{"formula": "Ti5Cu3Pt2", "sg": "No. 156", "xc": "r²SCAN", "cell volume [Å³]": 151.0, "number of atoms in the cell": 10}
{"formula": "KAg2AsO4", "sg": "No. 121", "xc": "SevenNet-0 (machine-learned potential)", "cell volume [Å³]": 260.1, "number of atoms in the cell": 16}
{"formula": "Hf3Co7B2", "sg": "No. 166", "xc": "PBE", "cell volume (hexagonal axes) [Å³]": 427.7, "number of atoms in the cell": 36}
{"formula": "Pb2BiNbO6", "sg": "No. 123", "xc": "r²SCAN", "cell volume (10 atoms) [Å³]": 151.9}
{"formula": "BaBiO3", "sg": "No. 146", "xc": "HSE06", "cell volume (hexagonal axes) [Å³]": 541.7, "number of formula units Z": 6, "volume per atom [Å³]": 18.06}
{"formula": "Y4Sb2Te3", "sg": "No. 215", "xc": "PBE", "cell volume [Å³]": 367.6, "number of atoms in the cell": 9, "volume per atom [Å³]": 40.84}
{"formula": "SnHfO4", "sg": "No. 113", "xc": "r²SCAN", "cell volume (Z = 2) [Å³]": 147.6}
{"formula": "α-UO3", "sg": "No. 164", "xc": "r²SCAN", "cell volume (Z = 1) [Å³]": 51.16}
{"formula": "ZrTa2C3", "sg": "No. 15", "xc": "PBE", "cell volume (Z = 4) [Å³]": 282.0, "volume per atom [Å³]": 11.75}
{"formula": "MgMnO2", "sg": "R-3m", "xc": "PET-OMat-S (machine-learned potential)", "remark": "not the ground state", "cell volume (hexagonal axes, 12 atoms) [Å³]": 126.7, "volume per atom [Å³]": 10.56}
{"formula": "In4As3PS8Se8", "sg": "No. 5", "xc": "PET-OMat-S+D3(BJ) (machine-learned potential)", "cell volume [Å³]": 1256, "number of formula units Z": 2}
{"formula": "15R-ZnS", "sg": "R3m", "xc": "HSE06", "cell volume (hexagonal axes, Z = 15) [Å³]": 599.4}
{"formula": "LaPd2Al", "sg": "R-3m", "xc": "HSE06", "cell volume (hexagonal axes, 12 atoms) [Å³]": 250.6}
{"formula": "Ba2CdWO6", "sg": "No. 12", "xc": "HSE06", "cell volume [Å³]": 291.0, "number of formula units Z": 2}
{"formula": "Ba6Se5", "sg": "No. 12", "xc": "PBEsol", "cell volume [Å³]": 842.1, "number of formula units Z": 2, "volume per atom [Å³]": 38.28}
{"formula": "C10O10Tc2", "sg": "No. 15", "xc": "rVV10", "cell volume (88 atoms) [Å³]": 1402, "volume per atom [Å³]": 15.93}
{"formula": "spinel V3O4", "xc": "r²SCAN", "cell volume [Å³]": 596.4, "number of formula units Z": 8, "volume per atom [Å³]": 10.65}
{"formula": "CdSiF6", "sg": "No. 148", "xc": "r2SCAN+rVV10", "cell volume (hexagonal axes, Z = 6) [Å³]": 624.0, "volume per atom [Å³]": 13.00}
{"formula": "RbAuSe", "sg": "No. 67", "xc": "r2SCAN+rVV10", "cell volume (Z = 4) [Å³]": 364.2}
{"formula": "Hf3N4", "sg": "No. 62", "xc": "r²SCAN", "cell volume [Å³]": 338.8, "number of formula units Z": 4, "volume per atom [Å³]": 12.10}
{"formula": "HgAsSb", "sg": "No. 156", "xc": "vdW-DF3-opt1", "cell volume (3 atoms) [Å³]": 77.76, "volume per atom [Å³]": 25.92}
{"formula": "Cs2O8IBr", "sg": "I-4m2", "xc": "PBEsol+D3(BJ)", "cell volume (24 atoms) [Å³]": 480.8}
{"formula": "BeS", "sg": "No. 164", "xc": "rev-vdW-DF2", "cell volume [Å³]": 62.65, "number of formula units Z": 2}
{"formula": "GdCuAl4Ge2", "sg": "No. 166", "xc": "SevenNet-l3i5 (machine-learned potential)", "cell volume (hexagonal axes) [Å³]": 462.7, "number of atoms in the cell": 24}